First-principles data

When rhombohedral CaMg3Ni8 (space group R3m, #160) is calculated with DFT (r2SCAN), the Ca 3d contribution to N(E_F) in states per eV per Ca atom is 0.29 and the Ni 3d contribution to N(E_F) in states per eV per Ni atom is 0.89. When orthorhombic LaSn2Sb2 (space group Cmcm, #63) is calculated with r²SCAN+rVV10, the La 5d contribution to N(E_F) in states per eV per La atom is 0.24, the La 4f contribution to N(E_F) in states per eV per La atom is 0.058, the Sn 5s contribution to N(E_F) in states per eV per Sn atom is 0.087, the Sn 5p contribution to N(E_F) in states per eV per Sn atom is 0.28, the Sb 5s contribution to N(E_F) in states per eV per Sb atom is 0.021 and the Sb 5p contribution to N(E_F) in states per eV per Sb atom is 0.24. When EuPtAs (space group I41md) is calculated with DFT (r2SCAN), the Eu 5d contribution to N(E_F) in states per eV per Eu atom is 0.22, the Eu 4f contribution to N(E_F) in states per eV per Eu atom is 1.28, the Pt 5d contribution to N(E_F) in states per eV per Pt atom is 0.25, the As 4s contribution to N(E_F) in states per eV per As atom is 0.017 and the As 4p contribution to N(E_F) in states per eV per As atom is 0.35. We ran DFT (r2SCAN) on tetragonal Sc2ZrAlN (space group P4/mmm, #123) and found that its Sc 3d contribution to N(E_F) in states per eV per Sc atom is 0.67, its Zr 4d contribution to N(E_F) in states per eV per Zr atom is 0.88, its Al 3p contribution to N(E_F) in states per eV per Al atom is 0.028 and its N 2p contribution to N(E_F) in states per eV per N atom is 0.043. When hexagonal Sc10Sn3Te3 (space group P-62m, #189) is calculated with DFT (r2SCAN), the Sc 3d contribution to N(E_F) in states per eV per Sc atom is 0.71, the Sn 5s contribution to N(E_F) in states per eV per Sn atom is 0.003, the Sn 5p contribution to N(E_F) in states per eV per Sn atom is 0.073, the Te 5s contribution to N(E_F) in states per eV per Te atom is 0.010 and the Te 5p contribution to N(E_F) in states per eV per Te atom is 0.044. When orthorhombic La2Cu2Al (space group Immm, #71) is calculated with DFT (r2SCAN), the La 5d contribution to N(E_F) in states per eV per La atom is 1.53, the La 4f contribution to N(E_F) in states per eV per La atom is 0.15, the Cu 3d contribution to N(E_F) in states per eV per Cu atom is 0.12 and the Al 3p contribution to N(E_F) in states per eV per Al atom is 0.65. We ran DFT (r2SCAN) on tetragonal Ba2Zn4In3Ge (space group P-4m2, #115) and found that its Ba 5d contribution to N(E_F) in states per eV per Ba atom is 0.57, its Zn 3d contribution to N(E_F) in states per eV per Zn atom is 0.013, its In 5s contribution to N(E_F) in states per eV per In atom is 0.064, its In 5p contribution to N(E_F) in states per eV per In atom is 0.61, its Ge 4s contribution to N(E_F) in states per eV per Ge atom is 0.062 and its Ge 4p contribution to N(E_F) in states per eV per Ge atom is 0.55. We ran DFT (r2SCAN) on maucherite Ni11As8 and found that its Ni 3d contribution to N(E_F) in states per eV per Ni atom is 0.50, its As 4s contribution to N(E_F) in states per eV per As atom is 0.068 and its As 4p contribution to N(E_F) in states per eV per As atom is 0.32. When hexagonal PbTaSe2 (space group P-6m2, #187) is calculated with DFT (r2SCAN), the Pb 6s contribution to N(E_F) in states per eV per Pb atom is 0.043, the Pb 6p contribution to N(E_F) in states per eV per Pb atom is 0.40, the Ta 5d contribution to N(E_F) in states per eV per Ta atom is 0.76 and the Se 4p contribution to N(E_F) in states per eV per Se atom is 0.11.